DFT results

Hf2V3Si in P63/mmc
functional: r²SCAN
total spin moment: 1.07 μB per formula unit

O₈SrV₃ in P2₁/m
functional: HSE06
remark: another spin order may be lower
total moment μ_tot: 1.00 μB per formula unit

MoSbZr₄ in P3̄m1
functional: r²SCAN
total spin moment: 2.25 μB per formula unit

C₃H₇O₈Yb in P1̄
functional: r2SCAN+rVV10
magnetic moment: 1.00 μB/formula unit

CoGaMn₂ in P4/nmm
functional: r²SCAN
net moment: 1.2 μB/formula unit

Ir₁₅V₂Zr₃ in P4/mmm
functional: GGA-PBE
magnetic moment per formula unit: 0.00 μB

Hf₄S₆Se₄V in P3m1
functional: HSE06+D3(BJ)
remark: another spin order may be lower
net moment: 1.00 μB/formula unit

CuLiSeSn₂Te₂ in R3m
functional: HSE06
net moment per formula unit: 0.00 μB

NbRu2Al6 in Fmmm
functional: rVV10
remark: another spin order may be lower
magnetic moment: 0.71 μB/formula unit

B₂CGd in Pmma
functional: r²SCAN
net moment per formula unit: 0.00 μB

O₇V₂Y₂ in P1̄
functional: r2SCAN+U
magnetic moment per formula unit: 2.00 μB

Co₃FePt in P2₁/m
functional: r²SCAN
magnetic moment: 8.69 μB per formula unit

Cr2SeTe in P-6m2
functional: GGA-PBE
magnetic moment: 7.86 μB per formula unit

Cs₃MoO₄ in P1̄
functional: r2SCAN+U
remark: the magnetic order is undecided
total spin moment: 1.00 μB/formula unit

Se₃TeVW in P3m1
functional: PBEsol+SOC
remark: another spin order may be lower
magnetic moment per formula unit: 0.83 μB

Gd₂Ge₂Sn in P4/mbm
functional: r²SCAN
magnetic moment: 0.00 μB per formula unit